{"compound": "Ga₆AlAs₇", "space_group": "I4̄m2", "system": "P_{As} center (site 4 of 4), 1-in-14 replacement", "method": "r2SCAN", "substitution energy [eV]": -0.1}
{"compound": "2H-copper aluminum oxide", "space_group": "P6₃/mmc", "system": "Alᵢ center", "method": "r2SCAN with HSE06 band edges", "zero phonon line (electron capture at charge +2) [eV]": 1.75, "relaxation energy (electron capture at charge +2) [eV]": 0.45, "emission peak if radiative (electron capture at charge +2) [eV]": 1.30, "emission width at 300 K (electron capture at charge +2) [eV]": 0.39}
{"compound": "SrCu₂AgSb₂", "space_group": "P3̄m1", "method": "r2SCAN", "permittivity at 633 nm (ε1)": 9.0, "permittivity at 633 nm (ε2)": 8.2}
{"compound": "C₁₃H₁₀CdFNO₅", "space_group": "P1̄", "system": "(001) surface plane, outermost layer H, subsurface CHF, 2 C and 2 C, from the bulk band edges", "method": "HSE06", "surface electron affinity [eV]": 2.3}
{"compound": "AgSnSe2", "space_group": "R-3m", "method": "r2SCAN+rVV10", "shear modulus [GPa]": 30, "Young's modulus [GPa]": 78}
{"compound": "C₂₆H₄₀FeN₂O₂", "space_group": "P1̄", "method": "r2SCAN+rVV10", "mean Bader charge (N) [e]": -1.29, "mean Bader charge (H) [e]": 0.03, "mean Bader charge (Fe) [e]": 0.82, "mean Bader charge (C) [e]": 0.12, "mean Bader charge (O) [e]": -1.25}
{"compound": "NbRuO₄", "space_group": "Cmmm", "system": "SL with (m, n) = (1, 1)", "method": "MACE-MPA-0 (machine-learned potential)", "elastic Debye temperature [K]": 458.7}
{"compound": "Sc₆VO₁₂", "space_group": "R3̄", "method": "r2SCAN", "calculated band gap [eV]": 0.0}
{"compound": "zinc-blende BeS", "space_group": "F-43m", "system": "S vacancy", "method": "r2SCAN with HSE06 band edges", "zero phonon line (hole capture at charge +1) [eV]": 2.11, "mean phonon energy (hole capture at charge +1) [meV]": 53}
{"compound": "Bi₂TeS₂", "space_group": "R3m", "method": "r2SCAN+rVV10", "nearest neighbours (Bi–S) [Å]": 2.76, "nearest neighbours (Bi–Te) [Å]": 3.00}
{"compound": "C₁₂H₈CoN₄O₂", "space_group": "P2₁/c", "method": "r2SCAN+rVV10", "volume [Å³ per atom]": 10}
{"compound": "CeB4O6(OH)2Cl", "space_group": "Cc", "method": "r2SCAN+U", "bulk modulus [GPa]": 82}
{"compound": "Nb₃NiN", "space_group": "Cmcm", "method": "r2SCAN", "field gradient Vzz (Ni) [×10²¹ V/m²]": -5.67, "field gradient's asymmetry (Ni)": 0.47, "quadrupole coupling size (Ni) [MHz]": 22.2, "highest NQR line (Ni) [MHz]": 11.5, "field gradient Vzz (N) [×10²¹ V/m²]": -0.87, "field gradient's asymmetry (N)": 0.80}
{"compound": "wollastonite (calcium metasilicate)", "space_group": "P1̄", "method": "r2SCAN", "Frohlich binding (hole) [meV]": 694, "Frohlich binding (electron) [meV]": 161}
{"compound": "Tl2PbZrSe4", "space_group": "C2/c", "method": "r2SCAN+rVV10", "nearest neighbours (Zr–Se) [Å]": 2.67, "nearest neighbours (Pb–Se) [Å]": 3.04, "nearest neighbours (Tl–Se) [Å]": 3.16}
{"compound": "Rb₂PdSe₂", "space_group": "Immm", "method": "HSEsol", "bulk modulus [GPa]": 32}